{"compound": "hexagonal BaYZn₃GaO₇", "space_group": "P6₃mc", "method": "r²SCAN", "11 component of the elastic stiffness tensor in Voigt notation [GPa]": 205, "12 component of the elastic stiffness tensor in Voigt notation [GPa]": 110, "13 component of the elastic stiffness tensor in Voigt notation [GPa]": 90.2, "33 component of the elastic stiffness tensor in Voigt notation [GPa]": 178, "44 component of the elastic stiffness tensor in Voigt notation [GPa]": 40.8}
{"compound": "monoclinic Sr₂Mg₃Zn₂ intermetallic", "space_group": "C2/m", "method": "r²SCAN", "11 component of the elastic stiffness tensor in Voigt notation [GPa]": 45.2, "12 component of the elastic stiffness tensor in Voigt notation [GPa]": 27.1, "13 component of the elastic stiffness tensor in Voigt notation [GPa]": 16.7, "22 component of the elastic stiffness tensor in Voigt notation [GPa]": 51.7, "23 component of the elastic stiffness tensor in Voigt notation [GPa]": 27.8, "33 component of the elastic stiffness tensor in Voigt notation [GPa]": 44.9}
{"compound": "monoclinic bismuth aluminum sulfide BiAlS₂", "space_group": "C2/c", "method": "HSE06", "computed E_g (with SOC) [eV]": 0.00}
{"compound": "PdIn/Ge(111) interface", "method": "r²SCAN", "energy per unit interface area [J/m²]": 0.70}